Simulation summary

## orthorhombic CsTaWO₆ (Imma, #74)
r2SCAN+rVV10 results
volume of the conventional unit cell: 556.6 Å³
number of atoms in the cell: 36

## monoclinic ZnCdHg₄Se₂Te₄ (C2, #5)
PBEsol results
remark: doubtful: it relaxed to a cell whose proportions differ from the given one's by over 8%
volume of the conventional unit cell: 670.1 Å³
number of atoms in the cell: 24

## Ca3AsF3 (Pm-3m)
r²SCAN results
volume of the conventional unit cell: 154.4 Å³
number of atoms in the cell: 7

## orthorhombic Ni₂BiS (Pmma, #51)
r²SCAN results
volume of the conventional unit cell: 146.2 Å³
number of atoms in the cell: 8

## tetragonal Cs₂BaPbCl₆ (P4/mmm, #123)
PET-OMAD-S (machine-learned potential) results
volume of the conventional unit cell (10 atoms): 387.0 Å³

## hexagonal Mg₃ZnAl₃ (P6₃/m, #176)
PET-MAD-S 1.6 (machine-learned potential) results
volume of the conventional unit cell (14 atoms): 251.5 Å³

## rhombohedral Al₂PAs (R3m, #160)
PBEsol results
volume of the conventional unit cell (hexagonal axes): 519.9 Å³
number of formula units Z: 6
volume per atom: 21.66 Å³

## trigonal GaAlNAs (P3m1, #156)
PET-OMAD-S (machine-learned potential) results
volume of the conventional unit cell: 130.0 Å³
number of atoms in the cell: 8
volume per atom: 16.25 Å³

## In4S4TeSe (Imm2)
LDA results
volume of the conventional unit cell: 586.7 Å³
number of formula units Z: 2

## triclinic Bi₂IrTe₅ (P1̄, #2)
r2SCAN+rVV10 results
volume of the conventional unit cell: 2058 Å³
number of atoms in the cell: 64

## tetragonal SrHg₃Bi (I4mm, #107)
r²SCAN results
volume of the conventional unit cell (10 atoms): 301.3 Å³

## cubic Y₆Lu₂O (Fm3̄m, #225)
MS1 results
volume of the conventional unit cell: 1008 Å³
number of formula units Z: 4

## BiSbGe2O7 (C2)
SevenNet-l3i5 (machine-learned potential) results
volume of the conventional unit cell (22 atoms): 331.2 Å³
volume per atom: 15.05 Å³

## Ba4Mn2Hf2O11 (P42/mmc)
r²SCAN results
volume of the conventional unit cell (Z = 2): 546.4 Å³

## orthorhombic CuRh₃Al₄ (Pmmm, #47)
WC results
volume of the conventional unit cell: 106.3 Å³
number of atoms in the cell: 8

## orthorhombic K₂Se (Pnma, #62)
r2SCAN+rVV10 results
volume of the conventional unit cell: 398.3 Å³
number of atoms in the cell: 12

## orthorhombic Ce₄O₄S₃ (Pbam, #55)
r²SCAN results
volume of the conventional unit cell: 399.7 Å³
number of atoms in the cell: 22

## CsCl-type ScCu
PBE results
volume of the conventional unit cell: 34.62 Å³
number of formula units Z: 1

## Heusler Pd₂HfAl
AM05 results
volume of the conventional unit cell: 255.5 Å³
number of atoms in the cell: 16

## NbRh5P (P4/mmm)
r²SCAN results
volume of the conventional unit cell: 99.82 Å³
number of atoms in the cell: 7

## rhombohedral CaLaSn₂O₆ (R32, #155)
PBE results
volume of the conventional unit cell (hexagonal axes): 428.5 Å³
number of atoms in the cell: 30
volume per atom: 14.28 Å³

## orthorhombic NbNBr (Pmn2₁, #31)
r2SCAN+D3(BJ) results
volume of the conventional unit cell (6 atoms): 127.9 Å³
volume per atom: 21.31 Å³

## tetragonal ordered Ta₀.₅Nb₀.₅Pd (P4/mmm, #123)
r²SCAN results
volume of the conventional unit cell (4 atoms): 64.29 Å³

## triclinic CuTi₂SbO₆ (P1̄, #2)
r2SCAN+rVV10 results
volume of the conventional unit cell: 259.8 Å³
number of atoms in the cell: 20
volume per atom: 12.99 Å³